| Formula | Symmetry | Case | observed | Theory | Remark | Result |
|---|---|---|---|---|---|---|
| LiLa(CN₂)₂ | #11 | at T = 600 K | - | r2SCAN meta-GGA | - | ω at 50% κ_ph accumulation (100 nm grains) 75 cm^-1 |
| Ag4CuAuV2Te8 | I-4m2 | - | - | DFT (PBEsol) | - | enthalpy of formation -0.13 eV per atom |
| KAgBeCl₄ | #11 | - | - | r²SCAN+rVV10 | - | conduction-band effective mass 0.50 mₑ |
| Lu2CoGa8 | P4/mmm | - | - | r2SCAN meta-GGA | - | magnetic moment 0.00 μ_B/atom |
| RbY₂TlS₄ | #187 | - | - | DFT (PBEsol) | - | isotropically averaged refractive index n(λ → ∞) 2.473; optical anisotropy Δn (n_e − n_o) -0.135 |
| Mg₂GeTe₄ | #121 | - | - | r2SCAN meta-GGA | - | elastic-constant Debye temperature T_D 157.0 K |
| N-terminated diamond(001)/Ir interface | - | - | - | r²SCAN with HSE06 band edges | this method failed its lab check | n-type Schottky barrier 3.24 eV; p-type Schottky barrier 2.06 eV |
| LaNb₂O₆ | #12 | - | - | r2SCAN meta-GGA | - | bulk modulus K 134 GPa |
| KAuTe | #194 | free holes | - | r²SCAN with spin–orbit coupling | The undoped crystal's own electrons and holes change the coefficient by 10 μV/K or more up to 10²⁰ per cm³ at 300 K, up to 10²⁰ at 600 K and up to 10²⁰ at 900 K, and the second set's often at heavier doping and lower temperature too. Those values, of which some even have their sign reversed, hang on the overlap, and on giving electrons and holes the same relaxation time. r2SCAN can close a real gap | Seebeck coefficient at 900 K and a carrier concentration of 1e+18 cm⁻³ -59 μV/K; Seebeck coefficient at 900 K and a carrier concentration of 1e+19 cm⁻³ -53 μV/K; Seebeck coefficient at 900 K and a carrier concentration of 1e+20 cm⁻³ 35 μV/K; Seebeck coefficient at 900 K and a carrier concentration of 1e+21 cm⁻³ 79 μV/K |
| SnBr2 | P63/m | - | SnBr2 (Pnma): cohesive energy 2.71 eV per atom (heats of formation), density 4.923 g/cm³, formation enthalpy -63.6 kcal/mol (single crystal, 298 K) | r²SCAN+rVV10 | - | energy above the hull (EAH) 0.0 meV/atom; cohesive energy 2.97 eV per atom; ρ 4.85 g/cc; formation enthalpy with spin-orbit coupling -0.816 eV per atom |
| SrBi₂Ta₂O₉ (SBT) | #139 | free holes | - | r²SCAN with spin–orbit coupling | - | Seebeck coefficient at 900 K and a carrier concentration of 1e+18 cm⁻³ 837 μV/K; Seebeck coefficient at 900 K and a carrier concentration of 1e+19 cm⁻³ 638 μV/K; Seebeck coefficient at 900 K and a carrier concentration of 1e+20 cm⁻³ 440 μV/K; Seebeck coefficient at 900 K and a carrier concentration of 1e+21 cm⁻³ 239 μV/K |
| Sr4TiRuO8 | Cmmm | - | - | PBEsol+U | - | highest polar LO phonon frequency 747 cm^-1 |